Simulation summary

MgTeO₄ (P2/c, #13); r2SCANh; cell volume V: 130.7 Å³; number of atoms in the cell: 12
Sc₃Zr (P4/mmm, #123); PET-OMat-S (machine-learned potential); cell volume V: 96.54 Å³; number of atoms in the cell: 4